Computed values

C1 Ga1 N1 V3 (space group #164) by r2SCAN => formation energy relative to the convex hull 54 meV/atom, cohesive energy 5.67 eV/atom, DOS at EF 0.51 per eV per atom, unenhanced Sommerfeld coefficient γ 7.14 mJ/(mol K²), volumetric mass density 6.32 g/cm³
La7Ru2Ge2 (space group Imm2) by r2SCAN => formation energy relative to the convex hull 97 meV/atom, cohesive energy 4.87 eV/atom, DOS at EF 0.86 per eV per atom, unenhanced Sommerfeld coefficient γ 22.3 mJ/(mol K²), volumetric mass density 6.98 g/cm³
Pt3 Sr2 Zn5 (space group #72) by r2SCAN => formation energy relative to the convex hull 37 meV/atom, cohesive energy 3.44 eV/atom, DOS at EF 0.43 per eV per atom, unenhanced Sommerfeld coefficient γ 10.0 mJ/(mol K²), volumetric mass density 9.25 g/cm³, heat of formation with spin-orbit effects included -0.617 eV/atom
Ag1 Cu2 Pd5 (space group #139) by r2SCAN => formation energy relative to the convex hull 30 meV/atom, cohesive energy 3.95 eV/atom, DOS at EF 0.62 per eV per atom, unenhanced Sommerfeld coefficient γ 11.76 mJ/(mol K²), volumetric mass density 11.06 g/cm³
Ag1 Ba1 Ge3 Sr1 (space group #69) by r2SCAN => formation energy relative to the convex hull 12 meV/atom, cohesive energy 3.66 eV/atom, DOS at EF 0.19 per eV per atom, unenhanced Sommerfeld coefficient γ 2.64 mJ/(mol K²), volumetric mass density 5.71 g/cm³
Cu1 Pd6 Pt1 (space group #123) by r2SCAN => formation energy relative to the convex hull 17 meV/atom, cohesive energy 4.31 eV/atom, DOS at EF 1.22 per eV per atom, unenhanced Sommerfeld coefficient γ 22.96 mJ/(mol K²), volumetric mass density 12.76 g/cm³, heat of formation with spin-orbit effects included -0.038 eV/atom
Fe5 Ir1 Ni6 (space group #71) by r2SCAN => formation energy relative to the convex hull 32 meV/atom, cohesive energy 4.97 eV/atom, DOS at EF 0.59 per eV per atom, unenhanced Sommerfeld coefficient γ 16.7 mJ/(mol K²), volumetric mass density 9.94 g/cm³, heat of formation with spin-orbit effects included -0.109 eV/atom
Au1 Sc2 Si2 (space group #127) by r2SCAN => formation energy relative to the convex hull 11 meV/atom, cohesive energy 4.98 eV/atom, DOS at EF 0.47 per eV per atom, unenhanced Sommerfeld coefficient γ 5.60 mJ/(mol K²), volumetric mass density 6.54 g/cm³, heat of formation with spin-orbit effects included -0.836 eV/atom
Cu3 F5 O1 (space group #1) by r2SCAN => formation energy relative to the convex hull 74 meV/atom, cohesive energy 3.64 eV/atom, DOS at EF 0.10 per eV per atom, unenhanced Sommerfeld coefficient γ 2.07 mJ/(mol K²), volumetric mass density 5.08 g/cm³
Mn3 Si2 Y1 (space group #12) by r2SCAN => formation energy relative to the convex hull 44 meV/atom, cohesive energy 4.36 eV/atom, DOS at EF 0.68 per eV per atom, unenhanced Sommerfeld coefficient γ 9.60 mJ/(mol K²), volumetric mass density 5.28 g/cm³
Hf2 V3 W1 (space group #166) by r2SCAN => formation energy relative to the convex hull 14 meV/atom, cohesive energy 5.82 eV/atom, DOS at EF 1.49 per eV per atom, unenhanced Sommerfeld coefficient γ 21.12 mJ/(mol K²), volumetric mass density 11.51 g/cm³, heat of formation with spin-orbit effects included -0.043 eV/atom
AuIn3Sn2S8 (space group R3m) by r2SCAN => formation energy relative to the convex hull 85 meV/atom, cohesive energy 3.43 eV/atom, DOS at EF 0.06 per eV per atom, unenhanced Sommerfeld coefficient γ 2.0 mJ/(mol K²), volumetric mass density 5.20 g/cm³, heat of formation with spin-orbit effects included -0.513 eV/atom
P4 Se1 Y5 (space group #71) by r2SCAN => formation energy relative to the convex hull 4 meV/atom, cohesive energy 5.63 eV/atom, DOS at EF 0.18 per eV per atom, unenhanced Sommerfeld coefficient γ 4.2 mJ/(mol K²), volumetric mass density 4.66 g/cm³
Co1 Fe1 Nb1 Zn1 (space group #216) by r2SCAN => formation energy relative to the convex hull 144 meV/atom, cohesive energy 4.38 eV/atom, DOS at EF 0.45 per eV per atom, unenhanced Sommerfeld coefficient γ 4.20 mJ/(mol K²), volumetric mass density 8.57 g/cm³
Co3 Mn1 Si4 (space group #146) by r2SCAN => formation energy relative to the convex hull 32 meV/atom, cohesive energy 4.93 eV/atom, DOS at EF 0.07 per eV per atom, unenhanced Sommerfeld coefficient γ 1.28 mJ/(mol K²), volumetric mass density 6.61 g/cm³
Au2 Pd8 Sn1 (space group #12) by r2SCAN => formation energy relative to the convex hull 0.0 meV/atom, cohesive energy 4.15 eV/atom, DOS at EF 0.63 per eV per atom, unenhanced Sommerfeld coefficient γ 16.4 mJ/(mol K²), volumetric mass density 13.08 g/cm³, heat of formation with spin-orbit effects included -0.248 eV/atom
HfTi6Sn6 (space group P6/mmm) by r2SCAN => formation energy relative to the convex hull 6 meV/atom, cohesive energy 4.55 eV/atom, DOS at EF 0.48 per eV per atom, unenhanced Sommerfeld coefficient γ 14.6 mJ/(mol K²), volumetric mass density 7.40 g/cm³, heat of formation with spin-orbit effects included -0.392 eV/atom
Hf1 Mn1 Ti2 (space group #71) by r2SCAN => formation energy relative to the convex hull 21 meV/atom, cohesive energy 4.80 eV/atom, DOS at EF 0.61 per eV per atom, unenhanced Sommerfeld coefficient γ 5.72 mJ/(mol K²), volumetric mass density 8.31 g/cm³, heat of formation with spin-orbit effects included -0.063 eV/atom
Co2 Pt1 Zr5 (space group #140) by r2SCAN => formation energy relative to the convex hull 68 meV/atom, cohesive energy 5.85 eV/atom, DOS at EF 1.06 per eV per atom, unenhanced Sommerfeld coefficient γ 19.92 mJ/(mol K²), volumetric mass density 8.63 g/cm³, heat of formation with spin-orbit effects included -0.411 eV/atom
Al1 Ba1 Ge1 (space group #194) by r2SCAN => formation energy relative to the convex hull 0.0 meV/atom, cohesive energy 3.74 eV/atom, DOS at EF 0.46 per eV per atom, unenhanced Sommerfeld coefficient γ 3.27 mJ/(mol K²), volumetric mass density 4.61 g/cm³
YMgCu2 (space group Amm2) by r2SCAN => formation energy relative to the convex hull 69 meV/atom, cohesive energy 3.55 eV/atom, DOS at EF 0.65 per eV per atom, unenhanced Sommerfeld coefficient γ 6.08 mJ/(mol K²), volumetric mass density 5.17 g/cm³
Ba1 Ni1 Pu1 Se3 (space group #63) by r2SCAN+rVV10 => formation energy relative to the convex hull 17 meV/atom, cohesive energy 4.81 eV/atom, DOS at EF 0.54 per eV per atom, unenhanced Sommerfeld coefficient γ 7.68 mJ/(mol K²), volumetric mass density 7.41 g/cm³, heat of formation with spin-orbit effects included -1.646 eV/atom
Rb4LiZn3F12 (space group Im-3m) by r2SCAN => formation energy relative to the convex hull 0.0 meV/atom, cohesive energy 3.73 eV/atom, DOS at EF 0.30 per eV per atom, unenhanced Sommerfeld coefficient γ 14.0 mJ/(mol K²), volumetric mass density 4.66 g/cm³
Ga3 Mg3 Pd2 Pt1 (space group #189) by r2SCAN => formation energy relative to the convex hull 37 meV/atom, cohesive energy 3.68 eV/atom, DOS at EF 0.26 per eV per atom, unenhanced Sommerfeld coefficient γ 5.58 mJ/(mol K²), volumetric mass density 7.53 g/cm³, heat of formation with spin-orbit effects included -0.616 eV/atom
Co1 P2 Ru1 Sr1 (space group #119) by r2SCAN => formation energy relative to the convex hull 12 meV/atom, cohesive energy 4.85 eV/atom, DOS at EF 0.33 per eV per atom, unenhanced Sommerfeld coefficient γ 3.95 mJ/(mol K²), volumetric mass density 5.88 g/cm³
Cr1 Ge1 Te3 Tl1 (space group #11) by r2SCAN+rVV10 => formation energy relative to the convex hull 29 meV/atom, cohesive energy 3.24 eV/atom, DOS at EF 0.05 per eV per atom, unenhanced Sommerfeld coefficient γ 0.72 mJ/(mol K²), volumetric mass density 6.71 g/cm³, heat of formation with spin-orbit effects included -0.269 eV/atom
Cl2 Cu3 S2 (space group #10) by r2SCAN => formation energy relative to the convex hull 29 meV/atom, cohesive energy 3.35 eV/atom, DOS at EF 0.34 per eV per atom, unenhanced Sommerfeld coefficient γ 5.60 mJ/(mol K²), volumetric mass density 4.26 g/cm³
Ga2 Pd1 Rh3 (space group #26) by r2SCAN => formation energy relative to the convex hull 10 meV/atom, cohesive energy 4.87 eV/atom, DOS at EF 0.65 per eV per atom, unenhanced Sommerfeld coefficient γ 9.18 mJ/(mol K²), volumetric mass density 11.02 g/cm³
Li1 Mn4 N4 (space group #87) by r2SCAN => formation energy relative to the convex hull 90 meV/atom, cohesive energy 4.25 eV/atom, DOS at EF 0.34 per eV per atom, unenhanced Sommerfeld coefficient γ 7.29 mJ/(mol K²), volumetric mass density 5.00 g/cm³
Co5 Fe6 Mn1 (space group #65) by r2SCAN => formation energy relative to the convex hull 62 meV/atom, cohesive energy 4.71 eV/atom, DOS at EF 0.46 per eV per atom, unenhanced Sommerfeld coefficient γ 13.1 mJ/(mol K²), volumetric mass density 8.20 g/cm³
Al2 Cu2 Hf1 Ni2 Zr1 (space group #115) by r2SCAN => formation energy relative to the convex hull 18 meV/atom, cohesive energy 5.06 eV/atom, DOS at EF 0.39 per eV per atom, unenhanced Sommerfeld coefficient γ 7.28 mJ/(mol K²), volumetric mass density 8.24 g/cm³, heat of formation with spin-orbit effects included -0.515 eV/atom
Co1 Mn5 (space group #65) by r2SCAN => formation energy relative to the convex hull 58 meV/atom, cohesive energy 3.53 eV/atom, DOS at EF 0.62 per eV per atom, unenhanced Sommerfeld coefficient γ 8.82 mJ/(mol K²), volumetric mass density 6.79 g/cm³